Pd2ZnAl (Fm-3m) by r2SCAN meta-GGA -> conventional cell volume (Z = 4) 224.8 Å³
Sr2TiPbO6 (P4/mmm) by MACE-MPA-0 (machine-learned potential) -> conventional cell volume 140.0 Å³, number of formula units Z 1, volume per atom 14.00 Å³
n = 2 Ruddlesden–Popper Ti$_2$Sr$_3$O$_7$ by r2SCAN+rVV10 -> conventional cell volume 307.0 Å³, number of atoms in the cell 24, volume per atom 12.79 Å³
BiIn (P6$_3$/mmc) by PET-OMat-S (machine-learned potential) -> conventional cell volume 128.1 Å³, number of atoms in the cell 4, volume per atom 32.03 Å³
ZrCuCsS$_3$ (Cmcm) by DFT (PBE) -> conventional cell volume 587.3 Å³, number of atoms in the cell 24, volume per atom 24.47 Å³
LiNa$_3$Cs$_2$F$_6$ (C2) by DFT (PBEsol) -> conventional cell volume (24 atoms) 391.6 Å³, volume per atom 16.32 Å³
Ir$_2$RhLa$_5$ (Cmcm) by r2SCAN meta-GGA -> conventional cell volume (Z = 4) 1077 Å³
BiEu$_2$O$_4$Cl (P4mm) by r2SCAN+rVV10 -> conventional cell volume (8 atoms) 134.3 Å³, volume per atom 16.79 Å³